Simulation summary

Formula & Space group & Case & Method & Remark & Result \\
\hline
amorphous Zr62Nb24Hf14 oxide & - & - & r2SCAN+rVV10 & a learned potential made the glass & density 5.849 g/cm³; Young's modulus 130 GPa; mean coordination of the cations 6.44; mean bond length 2.100 Å; formation energy -3.46 eV/atom \\
AtIn & Fm-3m & - & HSE06 hybrid DFT & - & electron effective mass 0.22 electron masses \\
Rh$_{4}$Zn$_{3}$Zr & R-3m & - & r2SCAN meta-GGA & - & permittivity at 633 nm (ε1) 2.8; permittivity at 633 nm (ε2) 22 \\
Au$_{3}$Fe & Pmmn & - & PET-OMat-S (machine-learned potential) & without LO-TO splitting & highest zone-center phonon 159 cm⁻¹ \\
La5AuSe8 & I-4 & - & r2SCAN + SOC & - & valence spin splitting 0.00 meV; valence spin splitting coefficient α 0.05 eV Å; conduction spin splitting 0.00 meV \\
GaInO$_{3}$ & R-3 & valence-band holes & r2SCAN + SOC & - & Seebeck coefficient at 900 K (doping 1e+18 per cm³) 891 μV/K; Seebeck coefficient at 900 K (doping 1e+19 per cm³) 693 μV/K; Seebeck coefficient at 900 K (doping 1e+20 per cm³) 495 μV/K; Seebeck coefficient at 900 K (doping 1e+21 per cm³) 298 μV/K \\
LaMg3N3 & Pc & - & r2SCAN meta-GGA & - & density 4.31 g/cm³; energy above competing phases 61 meV/atom; cohesive energy 4.38 eV/atom \\
C$_{4}$CuIr & Cmmm & - & HISS & - & volume 10.6 Å³ per atom \\
Cl$_{2}$FHSr$_{2}$ & P-4m2 & - & HSE12 & - & lowest optical phonon at the zone centre (negative if imaginary) 103.4 cm⁻¹ \\
Ba3P6O6N8 & P-3 & - & r2SCAN meta-GGA & - & rms displacement at 298 K (Ba, c) 0.093 Å; rms displacement at 298 K (Ba, perpendicular to c) 0.088 Å; rms displacement at 298 K (P, c) 0.066 Å; rms displacement at 298 K (P, perpendicular to c) 0.059 Å; rms displacement at 298 K (O, c) 0.076 Å; rms displacement at 298 K (O, perpendicular to c) 0.089 Å \\
GaPdSc$_{3}$ & Cmcm & - & r2SCAN meta-GGA & - & largest spin moment within a sphere 0.39 μB \\
post-perovskite MgGeO3 & Cmcm & - & mBJ & - & hole mass (harmonic mean over directions) 1.769 m_e \\
Rh3PdPt4 & I4/mmm & - & r2SCAN meta-GGA & - & unscreened plasma energy of free electrons 6.56 eV; least unscreened plasma energy over polarisations 5.92 eV; plasmonic quality −ε1/ε2 at 633 nm 0.95; sunlight absorbed by an opaque piece 20 %; daylight through a 10 nm film 14 %; width of hyperbolic range 0.00 eV \\
FeCo2Pt & P4/mmm & - & r2SCAN+rVV10 & - & density of states within about 0.2 eV of the Fermi level 0.709 states/eV per atom; mean Fermi velocity 4.188 10⁵ m/s; spin polarisation near the Fermi level -66.27 %; largest spin moment on one atom 3.117 μB \\
Ba$_{2}$O$_{7}$SrTi$_{2}$ & I4/mmm & - & r2SCAN meta-GGA & - & electron density of states mass 1.5 m_e; effective density of conduction states at 300 K 4.8e+19 per cm³; distance to the next conduction band 0.07 eV; hole mass 4.8 m_e; hole density of states mass 13 m_e; effective density of valence states at 300 K 1.2e+21 per cm³ \\
CoSnZr & P-62m & - & r2SCAN meta-GGA & - & states at the Fermi level per eV per atom of its element (Zr 4d) 0.30; states at the Fermi level per eV per atom of its element (Co 3d) 0.18; states at the Fermi level per eV per atom of its element (Sn 5s) 0.006; states at the Fermi level per eV per atom of its element (Sn 5p) 0.11 \\